Crystal & System & Method & Median free path (heat carriers) [nm] & Median speed (heat carriers) [km/s] & Median lifetime (heat carriers) [ps] \\
\hline
beta-anhydrous magnesium sulfate & at 600 K & DFT-r2SCAN & 13 & 3.2 & 4.4 \\